Boltzmann equation in r²SCAN+rVV10, with Na's mass set to 1 predicts that NaInSnP2 (space group R3m) (temperature: 300, mass of: Na, mass: 1.0) has a relative coherence contribution to the lattice thermal conductivity at 300 K (BTE, r2SCAN, one element's mass changed) of 0.66 %, a four-phonon contribution to the total scattering rate of heat-carrying phonons at 300 K with one element's mass modified (BTE, r2SCAN) of 11.9 %, a mean free path Λ50 at which the normalized cumulative κ_lat reaches 0.5 (r²SCAN BTE, one element's mass modified, T = 300 K) of 56.1 nm, a κL along a at 300 K (BTE, r2SCAN, one element's mass modified) of 10.77 W m-1 K-1, a κL along b at 300 K (r2SCAN, phonon BTE, modified mass for one element) of 10.77 W m-1 K-1 and a phonon thermal conductivity in the c direction at 300 K from the BTE with r2SCAN force constants and one element assigned a different mass of 3.60 W m-1 K-1.

Boltzmann equation in r²SCAN+rVV10, with Se's mass set to 127.6 predicts that rhombohedral AlSbSeZn (space group R3m) (temperature: 300, mass of: Se, mass: 127.6) has a relative coherence contribution to the lattice thermal conductivity at 300 K (BTE, r2SCAN, one element's mass changed) of 0.86 %, a four-phonon contribution to the total scattering rate of heat-carrying phonons at 300 K with one element's mass modified (BTE, r2SCAN) of 11.7 %, a mean free path Λ50 at which the normalized cumulative κ_lat reaches 0.5 (r²SCAN BTE, one element's mass modified, T = 300 K) of 73.9 nm, a κL along a at 300 K (BTE, r2SCAN, one element's mass modified) of 7.96 W m-1 K-1, a κL along b at 300 K (r2SCAN, phonon BTE, modified mass for one element) of 7.96 W m-1 K-1 and a phonon thermal conductivity in the c direction at 300 K from the BTE with r2SCAN force constants and one element assigned a different mass of 9.65 W m-1 K-1.